Simulation summary

YHSe (P-6m2, #187)
functional: r2SCAN meta-GGA
remark: without LO-TO splitting
top zone-centre optical mode: 1072 cm^-1